DFT results

Zr2Ru5InB2 (space group P4/mbm) was studied in r²SCAN, where its worst-axis ρ0λ equals 21.6 ×10⁻¹⁶ Ω m².
Ca₃Pt₃Al (space group Cmcm, orthorhombic) was studied in r²SCAN, where its small-sphere absorption in water over the 400–700 nm range equals 29 μm²/μm³ and its small-sphere absorption in water over the 700–1350 nm range equals 6.2 μm²/μm³.
Al₄Se₃S₃ (space group Cm, monoclinic) (+0.5% [001] uniaxial strain) was studied in HSE06+D3(BJ), where its calculated minimum vertical band gap equals 2.357 eV, its E_strain equals 0.177 meV per atom and its σ (uniaxial, tension positive) equals 0.556 GPa.
Within r2SCAN with spin–orbit coupling, free carriers (electrons) in Zn₃TeSe₂ (space group Cc, monoclinic) is found to have a peak relaxation-time-normalized power factor at 300 K of 1.4 ×10¹⁰ W/(m K² s), a peak relaxation-time-normalized power factor at 600 K of 3.8 ×10¹⁰ W/(m K² s) and a peak relaxation-time-normalized power factor at 900 K of 6.8 ×10¹⁰ W/(m K² s).
F on Se's site in BiSb3Se6 (space group P21/m) (site 2e at 0.76 0.25 0.24, in the growth that favours it most) was studied in r2SCAN+rVV10 with HSE06 band edges, where its formation energy in the +1 charge state with the Fermi level at the valence band maximum equals 0.17 eV and its formation energy in the -1 charge state with the Fermi level at the valence band maximum equals 1.59 eV.
Within r²SCAN, Ta2RuPt (space group Cmmm) (on the lattice of V2RuPt) is found to have an average nearest-neighbor distance of 2.607 Å and an average Ta-site bond length (12 nearest neighbors) of 2.700 Å.
CsLuO₂ (space group P6₃/mmc, hexagonal) was studied in HSE06 (remark: without LO-TO splitting), where its maximum zone-center phonon frequency (no LO-TO splitting) equals 485 1/cm.
CS₂ (carbon disulphide) (space group Pnma, orthorhombic) (pressure: 1.5 GPa) was studied in rVV10, where its volume per atom equals 22.2 A^3/atom.